First-principles data

| Compound | Functional | E_above_hull [meV/atom] | Atomisation energy per atom [eV/atom] | Crystallographic density D$_x$ [g/cm³] | DFT+SOC formation energy [eV/atom] |
|---|---|---|---|---|---|
| α-SrTa$_2$O$_6$ | r²SCAN | 0.0 | 7.16 | 7.64 | -3.292 |